First-principles data

r²SCAN run on tetragonal Ta4VMo5 [P4/mmm, no. 123] finished: conventional cell volume = 161.9 Å³, number of formula units Z = 1
r²SCAN run on orthorhombic ZrPd3Au2 [Cmmm, no. 65] finished: unit cell volume (Z = 2) = 198.5 Å³, volume per atom = 16.54 Å³
r²SCAN+U run on monoclinic NiCoScF7 [P21/c, no. 14] finished: unit-cell volume = 508.8 Å³, number of atoms in the cell = 40, volume per atom = 12.72 Å³
r²SCAN+rVV10 run on monoclinic Mn(SeO4)2 [C2/m, no. 12] finished: unit cell volume = 294.8 Å³, number of atoms in the cell = 22, volume per atom = 13.40 Å³
r²SCAN run on cubic GdTe [Fm-3m, no. 225] finished: cell volume V (Z = 4) = 241.3 Å³
r²SCAN run on cubic CuReO4 [Fd-3m, no. 227] finished: unit cell volume = 637.0 Å³, number of atoms in the cell = 48, volume per atom = 13.27 Å³
r²SCAN+rVV10 run on trigonal Sn2Ge2Sb5 [P-3m1, no. 164] finished: unit-cell volume (Z = 3) = 766.5 Å³
PBEsol run on α-Si3N4 [P31c] finished: cell volume = 294.9 Å³, number of formula units Z = 4
PBE run on orthorhombic GaAlN2 [Pmc21, no. 26] finished: unit-cell volume = 89.53 Å³, number of atoms in the cell = 8
PET-OMat-S (machine-learned potential) run on MnP-type CrP [Pnma] finished: unit cell volume = 97.49 Å³, number of atoms in the cell = 8
r²SCAN run on orthorhombic Ba6Ag5In [Immm, no. 71] finished: cell volume V = 837.4 Å³, number of atoms in the cell = 24
r²SCAN+SOC run on tetragonal Sr2IrCuC [P4/mmm, no. 123] finished: unit-cell volume = 114.2 Å³, number of formula units Z = 1
revTPSS run on monoclinic Al2In2P2AsSb [Pm, no. 6] finished: unit-cell volume (8 atoms) = 206.3 Å³
r²SCAN+rVV10 run on trigonal Bi2C40(CO3)3 [P3, no. 143] finished: unit cell volume = 523.8 Å³, number of formula units Z = 1, volume per atom = 9.700 Å³
r²SCAN run on SnSi3 [P-4m2] finished: unit cell volume = 93.52 Å³, number of formula units Z = 1
r²SCAN run on rhombohedral Cs2Rb2HgSb2 [R-3m, no. 166] finished: cell volume V (hexagonal axes) = 1112 Å³, number of atoms in the cell = 21